First-principles data

- MnGe2O6 [P42/mnm]: r²SCAN total magnetic moment per formula unit 0.00 μB